{"compound": "zirconium gold nitride Zr3AuN", "space_group": "Pm-3m", "method": "PBEsol", "Poisson's ratio (Hill average)": 0.304, "longitudinal speed of sound in a polycrystal [km/s]": 5.440, "transverse speed of sound in a polycrystal [km/s]": 2.886, "elastic Debye temperature [K]": 372.3}
{"compound": "Rb3TeH", "space_group": "Pm-3m", "method": "PBEsol", "Poisson's ratio (Hill average)": 0.203, "longitudinal speed of sound in a polycrystal [km/s]": 2.787, "transverse speed of sound in a polycrystal [km/s]": 1.701, "elastic Debye temperature [K]": 172.7}